Sr6AsN2Cl3 (space group C2/m, No. 12) | r²SCAN+rVV10 | occupation n_4s per As atom: 1.7 | As 4s-band center vs. VBM (occupied states): -8.69 eV | occupation n_4p per As atom: 5.0 | As 4p-band center vs. VBM (occupied states): -0.57 eV | occupation n_2p per N atom: 4.9 | N 2p-band center vs. VBM (occupied states): -0.57 eV
NaCa2ScCl8 (space group P2/m) | r²SCAN+rVV10 | nearest-neighbour bond length d(Sc–Cl): 2.48 Å | nearest-neighbour bond length d(Ca–Cl): 2.66 Å | nearest-neighbour bond length d(Na–Cl): 2.66 Å
CrB (space group Cmcm, No. 63) | DFT (PBEsol) | site-resolved spin magnetic moment of Cr: 0.00 μ_B
BiYOS2 (space group Ima2, No. 46) | DFT (PBEsol) (remark: without LO-TO splitting) | maximum zone-center phonon frequency (no LO-TO splitting): 523 cm^-1